Computed values

[EAM (force field)] Co₆PtPd [P4/mmm, No. 123], +2.4% axial strain in the [110] direction: σ (uniaxial, tension positive) = 3.329 GPa